Calculated properties

Formula; Space group; Theory; α_a (300 K) [ppm/°C]; Axial thermal expansivity (1/b)(db/dT) at 300 K [ppm/°C]; c-axis CTE at 300 K [ppm/°C]
In₂Bi₄S₉; P3̄c1, No. 165; r2SCAN+rVV10; 9.2; 9.2; 11.6
AlCuTeSe; Cc, No. 9; r²SCAN; 11.8; 12.1; 6.9
Ta2Si; I4/mcm; r²SCAN; 5.8; 5.8; 5.1